First-principles data

a learned potential, harmonic, on a structure that the potential relaxed and DFT didn't run on Cu2BeGeSe4 (I-42m) finished: upper-to-lower edge frequency ratio of the lowest phonon band gap (machine-learning potential, 1 if no gap) = 1.09, vibrational zero-point energy calculated with a machine learning force field = 37.1 meV atom⁻¹, harmonic lattice entropy at 298 K from ML force field phonons = 256.8 J/(mol K)
PBEsol+DMFT run on tetragonal Ti3HfCN3 (P4/mmm) finished: Sommerfeld coefficient γ = 8.456 mJ/(mol K²)